Calculated properties

TiNi₁₂Si₃ (No. 123) by DFT (r2SCAN) → elastic tensor component C11 329 GPa, elastic tensor component C12 184 GPa, elastic tensor component C13 187 GPa, elastic tensor component C33 325 GPa, elastic tensor component C44 149 GPa, elastic tensor component C66 143 GPa
Bi₂NiHfO₆ (No. 14) by r2SCAN+U → elastic tensor component C44 83.4 GPa, elastic tensor component C55 74.5 GPa, elastic tensor component C66 56.7 GPa, elastic tensor component C15 3.3 GPa, elastic tensor component C25 2.9 GPa, elastic tensor component C35 -1.4 GPa
SrMoO₃(SeO₃) (No. 2) by DFT (r2SCAN) → elastic tensor component C24 -1.0 GPa, elastic tensor component C25 -3.8 GPa, elastic tensor component C26 2.9 GPa, elastic tensor component C34 3.5 GPa, elastic tensor component C35 -12.1 GPa, elastic tensor component C36 0.4 GPa
Mg₄P₆N₁₂Te (No. 217) by DFT (r2SCAN) → elastic tensor component C11 226 GPa, elastic tensor component C12 117 GPa, elastic tensor component C44 92.3 GPa
Y₄GaCSb (No. 63) by DFT (r2SCAN) → elastic tensor component C11 143 GPa, elastic tensor component C12 33.0 GPa, elastic tensor component C13 44.6 GPa, elastic tensor component C22 150 GPa, elastic tensor component C23 33.4 GPa, elastic tensor component C33 143 GPa
Nb₅Mo₄Fe (No. 123) by DFT (r2SCAN) → elastic tensor component C11 363 GPa, elastic tensor component C12 132 GPa, elastic tensor component C13 133 GPa, elastic tensor component C33 366 GPa, elastic tensor component C44 49.9 GPa, elastic tensor component C66 55.6 GPa
YSc₂Zr (No. 12) by DFT (r2SCAN) → elastic tensor component C46 -1.5 GPa
MnNbO3 (P-1) by r2SCAN+U → elastic tensor component C11 270 GPa, elastic tensor component C12 141 GPa, elastic tensor component C13 96.8 GPa, elastic tensor component C22 300 GPa, elastic tensor component C23 112 GPa, elastic tensor component C33 231 GPa
Zr₂Zn₂Sn (No. 65) by DFT (r2SCAN) → elastic tensor component C11 199 GPa, elastic tensor component C12 59.0 GPa, elastic tensor component C13 88.3 GPa, elastic tensor component C22 215 GPa, elastic tensor component C23 75.4 GPa, elastic tensor component C33 159 GPa
PtCuGa₄ (No. 123) by DFT (r2SCAN) → elastic tensor component C11 152 GPa, elastic tensor component C12 69.2 GPa, elastic tensor component C13 98.2 GPa, elastic tensor component C33 147 GPa, elastic tensor component C44 41.1 GPa, elastic tensor component C66 22.9 GPa
Na2Cu2TeO6 (C2/m) by DFT (r2SCAN) → elastic tensor component C11 115 GPa, elastic tensor component C12 68.1 GPa, elastic tensor component C13 25.7 GPa, elastic tensor component C22 287 GPa, elastic tensor component C23 34.9 GPa, elastic tensor component C33 115 GPa
Mg₃WN₄ (No. 31) by DFT (r2SCAN) → elastic tensor component C11 229 GPa, elastic tensor component C12 102 GPa, elastic tensor component C13 92.4 GPa, elastic tensor component C22 227 GPa, elastic tensor component C23 91.2 GPa, elastic tensor component C33 162 GPa